Calculations on Ag2SrTe2 in C2/c with LDA (remark: doubtful: it includes the strain energy of another functional's geometry) yield a ΔE (vs. P-3m1 phase) of 86.20 meV/atom.